Computed values

orthorhombic CaGe2O5, at T = 300 K; r2SCAN meta-GGA; lattice component of thermal conductivity (κ_l): 10 W/(m·K); monoisotopic lattice thermal conductivity: 11 W/(m·K); lattice contribution to the thermal conductivity with 100 nm grains: 6.2 W/(m·K); thermal diffusivity α (lattice only): 3.8 mm²/s; constant-volume heat capacity: 2.75 MJ/(m³ K); mode-heat-capacity-weighted average anharmonic linewidth as a percentage of frequency: 1.3
LiSrCrF6 (P312); r2SCAN+U; N_V (300 K): 2.2e+21 cm^-3; VB1–VB2 splitting in the spin channel of the VBM: 0.00 eV; E_VBM − E_VBM(opposite spin): 2.38 eV
uranium neptunium nitride (UNpN4) (R-3m, #166); r2SCAN meta-GGA; U local moment: 0.06 μB; Np local moment: 1.32 μB
ZrAsO4F (C2/m, #12); r2SCAN meta-GGA; density-of-states mass of conduction electrons: 2.0 m0; effective conduction band density of states (300 K): 7.2e+19 cm^-3; CB1–CB2 separation: 0.15 eV; m_h*: 6.9 m0; hole DOS effective mass: 16 m0; N_V (300 K): 1.5e+21 cm^-3